Q: What does r²SCAN+rVV10 with HSE06 band edges give for a Se interstitial (Se_i) in Mg3Te2Se [Cc] (under the most favorable growth conditions for the defect)?
A: The formation energy E_f of the defect with charge +2 for a Fermi level at the top of the valence band is 1.41 eV, the formation energy E_f of the defect with charge +1 for a Fermi level at the top of the valence band is 1.45 eV, the formation energy E_f of the defect with charge 0 for a Fermi level at the top of the valence band is 2.00 eV, the formation energy E_f of the defect with charge -1 for a Fermi level at the top of the valence band is 4.47 eV and the formation energy E_f of the defect with charge -2 for a Fermi level at the top of the valence band is 6.72 eV.

Q: What does r²SCAN with HSE06 band edges give for I at the Te position (I_Te) in ordered BeTe0.75Se0.25 [P-4m2] (Wyckoff 2f, x = 0.5, y = 0.5, z = 0.26, most favourable chemical potentials for this defect)?
A: The formation energy E_f of the defect with charge +1 for a Fermi level at the top of the valence band is -0.08 eV and the formation energy E_f of the defect with charge -1 for a Fermi level at the top of the valence band is 4.50 eV.

Task: estimate the r²SCAN+rVV10 with HSE06 band edges result for Cd on Se's site in wurtzite CdSe [P63mc] (in the growth that favours it most).
Answer: formation energy E_f of the defect with charge +2 for a Fermi level at the top of the valence band -0.21 eV

Task: estimate the r²SCAN with HSE06 band edges result for N at the O position (N_O) in ZnCaOS [P63mc] (under the most favorable growth conditions for the defect).
Answer: formation energy E_f of the defect with charge +1 for a Fermi level at the top of the valence band 2.41 eV, formation energy E_f of the defect with charge 0 for a Fermi level at the top of the valence band 2.89 eV and formation energy E_f of the defect with charge -1 for a Fermi level at the top of the valence band 4.74 eV

Q: What does r²SCAN with HSE06 band edges give for Li in an interstitial position (Li_i) in alpha-AlF3 (under the most favorable growth conditions for the defect) (remark: further charges may be stable)?
A: The formation energy E_f of the defect with charge +1 for a Fermi level at the top of the valence band is -6.39 eV.

Q: What does r²SCAN with HSE06 band edges give for Cd at the Ag position (Cd_Ag) in AgI3O8 [Pnc2] (2b (0.5, 0, 0.03), μi set by the competing phases the host would decompose into) (remark: further charges may be stable)?
A: The formation energy E_f of the defect with charge +1 for a Fermi level at the top of the valence band is -0.72 eV.

Q: What does r²SCAN with HSE06 band edges give for F at the S position (F_S) in copper magnesium titanium sulfide (Cu2MgTiS4) [I-42m] (under the most favorable growth conditions for the defect) (remark: further charges may be stable)?
A: The formation energy E_f of the defect with charge +1 for a Fermi level at the top of the valence band is 0.55 eV and the formation energy E_f of the defect with charge 0 for a Fermi level at the top of the valence band is 2.12 eV.

Q: What does r²SCAN with HSE06 band edges give for an As antisite on the Zr site (As_Zr) in SrZr4As6O24 [R-3] (Wyckoff 6c, x = 0, y = 0, z = 0.36, in the chemical potential limit that most favors the defect) (remark: further charges may be stable)?
A: The formation energy E_f of the defect with charge +1 for a Fermi level at the top of the valence band is -1.43 eV and the formation energy E_f of the defect with charge -1 for a Fermi level at the top of the valence band is 4.81 eV.

Q: What does r²SCAN+rVV10 with HSE06 band edges give for S on Cl's site in C8H20Cl4N2Pb [P21/c] (site 4e at 0.04 0.69 0.22, in equilibrium with the phases into which the crystal would decompose) (remark: further charges may be stable; By its imaginary polar vibration the perfect crystal would distort at 0 K, and these numbers are for the undistorted form)?
A: The formation energy E_f of the defect with charge +1 for a Fermi level at the top of the valence band is 0.87 eV, the formation energy E_f of the defect with charge 0 for a Fermi level at the top of the valence band is 0.70 eV and the formation energy E_f of the defect with charge -1 for a Fermi level at the top of the valence band is 2.41 eV.

Task: estimate the r²SCAN+rVV10 with HSE06 band edges result for Nb at the Th position (Nb_Th) in beta-ThCl4 (under the most favorable growth conditions for the defect) (remark: further charges may be stable).
Answer: formation energy E_f of the defect with charge +1 for a Fermi level at the top of the valence band -0.63 eV, formation energy E_f of the defect with charge 0 for a Fermi level at the top of the valence band 1.47 eV, formation energy E_f of the defect with charge -1 for a Fermi level at the top of the valence band 4.38 eV and formation energy E_f of the defect with charge -2 for a Fermi level at the top of the valence band 8.49 eV

Q: What does r²SCAN with HSE06 band edges give for an O interstitial (O_i) in berlinite (AlPO4) (under the most favorable growth conditions for the defect)?
A: The formation energy E_f of the defect with charge +2 for a Fermi level at the top of the valence band is 2.96 eV, the formation energy E_f of the defect with charge +1 for a Fermi level at the top of the valence band is 2.20 eV, the formation energy E_f of the defect with charge 0 for a Fermi level at the top of the valence band is 3.52 eV, the formation energy E_f of the defect with charge -1 for a Fermi level at the top of the valence band is 7.46 eV and the formation energy E_f of the defect with charge -2 for a Fermi level at the top of the valence band is 11.72 eV.

Q: What does r²SCAN+rVV10 with HSE06 band edges give for a Cd antisite on the Se site (Cd_Se) in cadmium beryllium selenide (Cd3BeSe4) [P-43m] (under the most favorable growth conditions for the defect)?
A: The formation energy E_f of the defect with charge +2 for a Fermi level at the top of the valence band is -0.57 eV.

Task: estimate the r²SCAN with HSE06 band edges result for Cl at the S position (Cl_S) in CuCaSF [P4/nmm] (under the most favorable growth conditions for the defect) (remark: further charges may be stable).
Answer: formation energy E_f of the defect with charge +1 for a Fermi level at the top of the valence band 0.45 eV and formation energy E_f of the defect with charge -1 for a Fermi level at the top of the valence band 4.85 eV

Q: What does r²SCAN with HSE06 band edges give for F at the O position (F_O) in hexagonal perovskite Ta4Ba5O15 (Wyckoff position 6i (0.16, 0.84, 0.39), at the chemical potential limit that most favours the defect) (remark: further charges may be stable)?
A: The formation energy E_f of the defect with charge +1 for a Fermi level at the top of the valence band is -3.54 eV and the formation energy E_f of the defect with charge 0 for a Fermi level at the top of the valence band is 0.60 eV.

Task: estimate the r²SCAN+rVV10 with HSE06 band edges result for N at the Te position (N_Te) in gold aluminum telluride (AuAlTe2) [P42/m] (under the most favorable growth conditions for the defect).
Answer: formation energy E_f of the defect with charge +1 for a Fermi level at the top of the valence band 2.82 eV, formation energy E_f of the defect with charge 0 for a Fermi level at the top of the valence band 3.34 eV and formation energy E_f of the defect with charge -1 for a Fermi level at the top of the valence band 4.05 eV

Task: estimate the r²SCAN with HSE06 band edges result for Zn at the Cu position (Zn_Cu) in copper magnesium aluminum selenide (CuMg2AlSe4) [I-42m] (under the most favorable growth conditions for the defect) (remark: further charges may be stable).
Answer: formation energy E_f of the defect with charge +1 for a Fermi level at the top of the valence band -0.95 eV and formation energy E_f of the defect with charge -1 for a Fermi level at the top of the valence band 4.26 eV